DFT results

AuTl2As (Cmcm) by r²SCAN+rVV10 → net spin moment 0.0 μ_B/atom